DFT results

Crystal, Symmetry, System, Method, Elastic Debye temperature [K]
kesterite ZnCu2SiS4, #82, -, HSE06, 381.6
monoclinic Cu2HgFrS2, #12, on the lattice of FrAuCu2S2, PBEsol, 112.8
hexagonal Zr3CN2, #194, -, PET-OMat-S (machine-learned potential), 640.0
hexagonal Sc2TeSeH2, #187, -, PBEsol, 482.9
orthorhombic Ga3BNP3, #38, -, r²SCAN, 573.8
monoclinic In2Ru8NbSc5, #10, -, r²SCAN, 392.4
Cd2STe, Pmc21, -, PBEsol, 179.0
Ti2TaIr, P4/mmm, -, PET-MAD-S 1.6 (machine-learned potential), 314.5
monoclinic SnCdLi2S3Se, #8, -, PBEsol, 234.9
Ga6NP5, Pmm2, -, PBEsol, 446.4
tetragonal GaRu3, #139, -, PBEsol, 406.6
MoIr4Cu3Al4, C2, -, PBEsol, 368.2
TiNi2Ga, P4/mmm, -, HSEsol, 419.8
Al2B3N5, I-4m2, -, PBEsol, 1301
CdGaPSe, R3m, -, GAM, 279.4
trigonal PtCu2, #164, -, LDA, 353.6